Computed values

## tetragonal TlAuS [P42/nmc, No. 137]
DFT-r2SCAN results
volume per atom: 27.5 A^3/atom

## YFe2Si2 [I4/mmm]
DFT-r2SCAN results
spectral reflectance R(λ) at 450 nm: 39 %
spectral reflectance R(λ) at 550 nm: 46 %
spectral reflectance R(λ) at 633 nm: 48 %
spectral reflectance R(λ) at 650 nm: 48 %

## triclinic C4H6N2O7SSr [P-1, No. 2]
r2SCAN+rVV10 results
effective mass of holes in a direction inclined at 16° to [110]: 2.2 mₑ
effective mass of holes in a direction inclined at 2° to [1−10]: 2.7 mₑ

## Sc5SbAs4 [I4/m]
DFT-r2SCAN results
nearest-neighbour Sc–As distance: 2.70 Å
nearest-neighbour Sc–Sb distance: 2.79 Å

## orthorhombic FrInTe [Cmcm, No. 63]
r2SCAN+rVV10 results
EFG tensor eigenvalue V_zz for Te: -25.8 ×10²¹ V/m²
asymmetry parameter of the electric field gradient at Te: 0.44

## MnAsO4 [Cmmm]
r2SCAN+U results
calculated minimum direct energy gap: 2.41 eV

## tetragonal Cu4Co4Pt2MnNi [I4/mmm, No. 139]
SOGGA11 results
D(E) averaged from about 0.4 eV below to about 0.4 eV above E_F: 1.062 states/eV per atom
spin polarisation in the vicinity of the Fermi level: -61.47 %
maximum site-projected spin moment: 3.606 μB

## monoclinic Ca2GaTe4 [P21/m, No. 11], on the lattice of Ba2GaTe4
DFT-PBEsol results
calculated E_g: 0.00 eV

## tetragonal La3LuAg4O4 [I4mm, No. 107]
DFT-PBEsol results
D(E) averaged from about 0.4 eV below to about 0.4 eV above E_F: 0.232 states/eV per atom

## tetragonal LaMnC [P4/nmm, No. 129]
DFT-r2SCAN results
paramagnetic Curie temperature θ_p: 750 K

## tetragonal CaRuAsF [P4/nmm, No. 129]
DFT-r2SCAN results
mean Ca Bader volume: 12.5 Å^3
mean Ru Bader volume: 18.2 Å^3
mean As Bader volume: 22.2 Å^3
mean F Bader volume: 13.5 Å^3

## Zr4C3 [C2/m]
DFT-r2SCAN results
real part of the dielectric constant at a wavelength of 633 nm: 5.7
ε_2 at 633 nm: 14

## KMg4As3 [R-3m], on the lattice of KMg4Sb3
PET-MAD-S 1.6 (machine-learned potential) results
remark: without LO-TO splitting
ω_max(Γ): 333 cm-1

## MgYZn2Pb [I-4m2]
PET-OMat-S (machine-learned potential) results
E_f: -0.22 eV/atom

## rhombohedral Al6Si5 [R-3c, No. 167], -2.4% biaxial strain in the (0001) plane
DD-RSH-CAM results
calculated E_g: 0.48 eV

## tetragonal CoPt3 [I4/mmm, No. 139]
DFT-PBEsol results
remark: without LO-TO splitting
ω_max(Γ): 204 cm-1